[r2SCAN meta-GGA] Hf8FeCo2 (C2/m): nearest neighbours (Hf–Co) = 2.42 Å, nearest neighbours (Hf–Fe) = 2.61 Å
[r2SCAN meta-GGA] trigonal CaFeZn2H8 (No. 147): nearest neighbours (Fe–H) = 1.56 Å, nearest neighbours (Zn–H) = 1.72 Å, nearest neighbours (Ca–H) = 2.42 Å
[r2SCAN meta-GGA] monoclinic RuSbAs (No. 14): nearest neighbours (Ru–As) = 2.49 Å, nearest neighbours (Ru–Sb) = 2.61 Å
[r2SCAN+rVV10] triclinic C8H14Cl2N2O2Pd (No. 2): nearest neighbours (H–C) = 1.09 Å, nearest neighbours (N–C) = 1.28 Å, nearest neighbours (C–O) = 1.33 Å, nearest neighbours (N–Pd) = 2.00 Å, nearest neighbours (Pd–Cl) = 2.31 Å
[r2SCAN meta-GGA] rhombohedral BaIr2Cu (No. 160): nearest neighbours (Ir–Ir) = 2.52 Å, nearest neighbours (Ir–Cu) = 2.56 Å, nearest neighbours (Ba–Cu) = 3.03 Å
[r2SCAN meta-GGA] K4CePu3O12 (P-1): nearest neighbours (Pu–O) = 2.00 Å, nearest neighbours (Ce–O) = 2.20 Å, nearest neighbours (K–O) = 2.95 Å
[r2SCAN meta-GGA] orthorhombic MgAg14Ge (No. 38): nearest neighbours (Ag–Ge) = 2.88 Å, nearest neighbours (Ag–Ag) = 2.89 Å, nearest neighbours (Mg–Ag) = 2.90 Å
[r2SCAN meta-GGA] SrCaCu4Ge2 (P-6m2): nearest neighbours (Cu–Ge) = 2.44 Å, nearest neighbours (Ca–Cu) = 2.87 Å, nearest neighbours (Sr–Cu) = 3.11 Å
[r2SCAN+rVV10] triclinic C20H25NO4 (No. 1): nearest neighbours (C–H) = 1.08 Å, nearest neighbours (C–O) = 1.21 Å, nearest neighbours (C–C) = 1.35 Å, nearest neighbours (C–N) = 1.36 Å
[r2SCAN meta-GGA] trigonal Am2O2Se (No. 164): nearest neighbours (Am–O) = 2.33 Å, nearest neighbours (Am–Se) = 3.03 Å
[r2SCAN+rVV10] triclinic C17H10ClF4N3 (No. 2): nearest neighbours (C–H) = 1.08 Å, nearest neighbours (C–N) = 1.31 Å, nearest neighbours (C–F) = 1.33 Å, nearest neighbours (C–C) = 1.34 Å, nearest neighbours (C–Cl) = 1.74 Å
[r2SCAN meta-GGA] orthorhombic CuMgPtO4 (No. 74): nearest neighbours (Cu–O) = 1.97 Å, nearest neighbours (Mg–O) = 1.98 Å, nearest neighbours (Pt–O) = 2.02 Å
[r2SCAN+rVV10] trigonal RbScSnCl6 (No. 149): nearest neighbours (Sc–Cl) = 2.50 Å, nearest neighbours (Sn–Cl) = 2.82 Å, nearest neighbours (Rb–Cl) = 3.23 Å
[r2SCAN meta-GGA] Sc6AsSe3 (P21/m): nearest neighbours (Sc–Se) = 2.60 Å, nearest neighbours (Sc–As) = 2.73 Å
[r2SCAN meta-GGA] cubic YRuRhSn (No. 216): nearest neighbours (Ru–Sn) = 2.85 Å, nearest neighbours (Y–Rh) = 2.85 Å, nearest neighbours (Y–Ru) = 2.85 Å
[r2SCAN meta-GGA] orthorhombic CaMgPb (No. 62): nearest neighbours (Mg–Pb) = 2.95 Å, nearest neighbours (Ca–Pb) = 3.28 Å
[r2SCAN+U] rhombohedral LaCo2PaO6 (No. 148): nearest neighbours (Co–O) = 2.05 Å, nearest neighbours (Pa–O) = 2.19 Å, nearest neighbours (La–O) = 2.44 Å
[r2SCAN meta-GGA] monoclinic RbH2PO4·H2O (No. 14): nearest neighbours (H–O) = 0.97 Å, nearest neighbours (P–O) = 1.50 Å, nearest neighbours (Rb–O) = 2.87 Å
[r2SCAN meta-GGA] trigonal Sr5Ta4O15 (No. 165): nearest neighbours (Ta–O) = 1.86 Å, nearest neighbours (Sr–O) = 2.55 Å
[r2SCAN+U] rhombohedral Zn2V3O8 (No. 166): nearest neighbours (V–O) = 1.90 Å, nearest neighbours (Zn–O) = 1.94 Å
[r2SCAN+U] orthorhombic Hg6Cr2O9 (No. 19): nearest neighbours (Cr–O) = 1.62 Å, nearest neighbours (Hg–O) = 2.11 Å
[r2SCAN meta-GGA] hexagonal Hf3Zr3AuSb2 (No. 189): nearest neighbours (Hf–Au) = 2.72 Å, nearest neighbours (Hf–Sb) = 2.95 Å, nearest neighbours (Zr–Sb) = 3.02 Å
[r2SCAN meta-GGA] tetragonal LuRhIn5 (No. 123): nearest neighbours (Rh–In) = 2.74 Å, nearest neighbours (In–In) = 2.97 Å, nearest neighbours (Lu–In) = 3.18 Å
[r2SCAN+rVV10] monoclinic C6H16MgO8 (No. 14): nearest neighbours (H–O) = 0.97 Å, nearest neighbours (H–C) = 1.09 Å, nearest neighbours (C–O) = 1.26 Å, nearest neighbours (Mg–O) = 2.06 Å
[r2SCAN meta-GGA] Tl3BS3 (P21/m): nearest neighbours (B–S) = 1.82 Å, nearest neighbours (Tl–S) = 2.97 Å
[r2SCAN meta-GGA] rhombohedral Ta3V3Pt2 (No. 155): nearest neighbours (Ta–V) = 2.50 Å, nearest neighbours (Ta–Pt) = 2.76 Å
[r2SCAN+rVV10] Rb3ZnBr6 (Cmc21): nearest neighbours (Zn–Br) = 2.39 Å, nearest neighbours (Br–Br) = 3.03 Å, nearest neighbours (Rb–Br) = 3.26 Å
[r2SCAN meta-GGA] orthorhombic Y4Ni3Al (No. 25): nearest neighbours (Ni–Al) = 2.55 Å, nearest neighbours (Ni–Ni) = 2.55 Å, nearest neighbours (Y–Ni) = 2.79 Å
[r2SCAN+rVV10] orthorhombic CsFe2Se3 (No. 63): nearest neighbours (Fe–Se) = 2.34 Å, nearest neighbours (Cs–Se) = 3.68 Å
[r2SCAN meta-GGA] rhombohedral K4Rh3IrS8 (No. 166): nearest neighbours (Ir–S) = 2.41 Å, nearest neighbours (Rh–S) = 2.42 Å, nearest neighbours (K–S) = 3.09 Å
[r2SCAN meta-GGA] tetragonal LaIn (No. 123): nearest neighbours (La–In) = 3.45 Å
[r2SCAN meta-GGA] SrAg6Zn2 (P4/mmm): nearest neighbours (Zn–Zn) = 2.55 Å, nearest neighbours (Ag–Zn) = 2.65 Å, nearest neighbours (Ag–Ag) = 2.89 Å, nearest neighbours (Sr–Zn) = 3.28 Å